DFT results

tetragonal Cu2HgSiS4 in #121, under 8 GPa pressure | r2SCANh | computed lowest direct bandgap 1.700 eV
quadruple perovskite EuCu3Fe4O12 | r²SCAN | heat of formation -1.51 eV per atom
Na2BeGeTe4 in I-4 | r2SCAN+rVV10 | number of 4s electrons per germanium atom in filled states 1.4 | mean energy of the filled germanium 4s states measured from the valence band edge -9.15 eV | number of 4p electrons per germanium atom in filled states 2.5 | number of 5s electrons per tellurium atom in filled states 1.7 | mean energy of the filled tellurium 5s states measured from the valence band edge -10.67 eV | number of 5p electrons per tellurium atom in filled states 4.5
monoclinic terbium niobate, 300 K | r²SCAN | median MFP of heat-carrying phonons 19 nm | median speed of heat-carrying phonons 2.9 km/s | median heat-carrier lifetime 5.6 ps
Ti4CrBi2 in I4/mcm | r²SCAN | stiffness coefficient c11 145 GPa | stiffness coefficient c12 43.0 GPa | stiffness coefficient c13 37.6 GPa | stiffness coefficient c33 123 GPa | stiffness coefficient c44 43.3 GPa | stiffness coefficient c66 62.1 GPa
PtSnSe4 in P2/m | HSE | high-frequency relative permittivity 11.9 | refraction index 3.45 | linear birefringence 0.713 | reflectance in the transparent region below the gap 0.303 | electronic polarizability 26.7 Å³ per formula unit
monoclinic K2Mg2O3 in #14 | r2SCAN with spin–orbit coupling | spin-orbit-induced spin splitting in the valence band 0.00 meV | VB spin-splitting coefficient α 0.00 eV Å | conduction-band spin splitting 0.00 meV | spin-splitting coefficient α for conduction electrons 0.00 eV Å
rhombohedral Al6BAs7 in #160, Si_B, sublattice concentration 1/4 | HSE (remark: doubtful) | total spin magnetic moment of the cell 0.000 Bohr magnetons | largest on-site spin moment 0.000 Bohr magnetons